Calculated properties

r2SCAN+U+rVV10 run on Cs2VBr5Cl (Fmm2) finished: theoretical direct gap E_g^dir = 0.88 eV
HSE06 run on Rb3LiU2S6 (C2/m) finished: theoretical direct gap E_g^dir = 2.38 eV
HSE06 run on kesterite Ag2ZnGeS4 (I-4) finished: theoretical direct gap E_g^dir = 2.16 eV, theoretical band gap with SOC = 2.15 eV; vs experiment: Ag2ZnGeS4 (phase not stated): band gap 2.5 eV (powder); Ag2ZnGeS4 (tetragonal, I-42m): band gap 2.5 eV
HSE06 run on C9H16O (P3_1) finished: theoretical direct gap E_g^dir = 7.17 eV, theoretical band gap with SOC = 7.15 eV
HSE06 run on FePtBr6 (C2/c) finished: theoretical direct gap E_g^dir = 2.01 eV, theoretical band gap with SOC = 2.02 eV
r2SCAN+rVV10 run on Na3USn2Se6 (C2/m) finished: theoretical direct gap E_g^dir = 0.71 eV, theoretical band gap with SOC = 0.62 eV
HSE06 run on SrYMnSe4 (P2_1/m) finished: theoretical direct gap E_g^dir = 0.95 eV
HSE06 run on PbBi2(TeO6)(SeO4)2 (P-31c) finished: theoretical direct gap E_g^dir = 3.06 eV, theoretical band gap with SOC = 2.94 eV